Computed values

When Cd6MgZnS6Se2 (Fmm2) (+3.6% (010) biaxial strain, out-of-plane dimension fixed) is calculated with GLLB-SC, the calculated band gap is 1.95 eV.
We ran DD-r²SCANH on Fr2NbOF5 (I4mm) and found that its calculated band gap is 9.25 eV.
We ran HSE06 on strontium calcium aluminum phosphide (Sr2CaAl2P4) (C2/m) and found that its calculated band gap is 1.02 eV.
We ran HSE06 on thallium platinum selenide (TlPtSe) (C2/m) and found that its calculated band gap is 0.00 eV.
We ran r2SCAN on lithium neptunium titanium sulfide (Li3Np2TiS6) (C2/m) and found that its calculated band gap is 0.24 eV.
We ran r2SCAN on the Ta-Nb-Pd compound Ta8Nb2Pd (C2/m) and found that its calculated band gap is 0.00 eV.
When the Ni-Al compound Ni5Al3 (P3m1) is calculated with HSE06, the calculated band gap is 0.00 eV.
When beta-Mg2P2O7 (C2/m) is calculated with r2SCAN, the calculated band gap is 6.34 eV.